{"formula": "cesium uranium niobium oxide Cs2UNb3O12", "sg": "R-3m, No. 166", "xc": "DFT-r2SCAN", "net spin moment with SOC [μB per formula unit]": 0.38}
{"formula": "Ta3WRu2", "sg": "P4/mmm", "xc": "DFT-r2SCAN", "net spin moment with SOC [μB per formula unit]": 0.25}